r2SCAN+rVV10 gives monoclinic CsRbVS$_3$ (space group No. 12) a specific isochoric heat capacity c$_v$ at T = 298 K of 0.373 kJ/(kg K).
r2SCAN gives triclinic SrCaAl$_2$Si$_2$N$_6$ (space group No. 1) a specific isochoric heat capacity c$_v$ at T = 298 K of 0.602 kJ/(kg K).
r2SCAN+rVV10 predicts that triclinic BaSb$_2$F$_{12}$ (space group No. 2) has a specific isochoric heat capacity c$_v$ at T = 298 K of 0.500 kJ/(kg K).
r2SCAN+rVV10 gives rhombohedral Zn$_2$P$_2$S$_6$ (space group No. 148) a specific isochoric heat capacity c$_v$ at T = 298 K of 0.555 kJ/(kg K).